Crystal & Symmetry & Case & Functional & Remark & Result \\
\hline
KNaTe & Pnma & self-trapped electron & r2SCAN+rVV10 & no self-trapped carrier was found & self-trapping energy 0.00 eV \\
MoN2 & P63/mmc & self-trapped hole & r²SCAN & no self-trapped carrier was found & self-trapping energy 0.00 eV \\
ordered CdTe$_{0.5}$Se$_{0.25}$S$_{0.25}$ & I-42m & self-trapped hole polaron & r2SCAN+rVV10 & no self-trapped carrier was found & self-trapping energy 0.00 eV \\
In$_4$Sn$_3$O$_{12}$ & P1 & self-trapped hole polaron & r²SCAN & - & self-trapping energy 0.64 eV; energy level above the valence band maximum 1.59 eV; lattice distortion energy 0.95 eV \\
CsErZnSe$_3$ & Cmcm & self-trapped hole polaron & r2SCAN+rVV10 & no self-trapped carrier was found & self-trapping energy 0.00 eV \\
ordered LiTa$_{0.5}$Nb$_{0.5}$O$_3$ & R3 & excess electron self-trapped as a small polaron & r²SCAN & - & self-trapping energy 0.50 eV; level position below the CBM 1.38 eV; lattice distortion energy 0.88 eV \\
ZnSc2O4 & Fd-3m & self-trapped hole & r²SCAN & - & self-trapping energy 0.14 eV; energy level above the valence band maximum 0.89 eV; lattice distortion energy 0.75 eV \\
TeO$_2$ & Fdd2 & excess electron self-trapped as a small polaron & r²SCAN & - & self-trapping energy 0.81 eV; level position below the CBM 2.61 eV; lattice distortion energy 1.80 eV; hopping barrier 0.50 eV \\
Bi$_3$InO$_6$ & R-3 & self-trapped hole polaron & r²SCAN & - & self-trapping energy 0.47 eV; energy level above the valence band maximum 1.16 eV; lattice distortion energy 0.69 eV; hopping barrier 0.11 eV \\
BeAs$_2$ & C2/c & self-trapped hole polaron & r²SCAN & no self-trapped carrier was found & self-trapping energy 0.00 eV \\
ordered Sr$_{2.5}$Ca$_{0.5}$AlO$_4$F & Fmm2 & self-trapped hole polaron & r²SCAN & - & self-trapping energy 0.77 eV; energy level above the valence band maximum 2.23 eV; lattice distortion energy 1.46 eV \\
BaBi2O6 & P-31m & self-trapped electron & r²SCAN & no self-trapped carrier was found & self-trapping energy 0.00 eV \\